DFT results

## ZrTiSe4 in P2/m
r2SCAN+rVV10 results
net magnetization: 0.00 μ_B/atom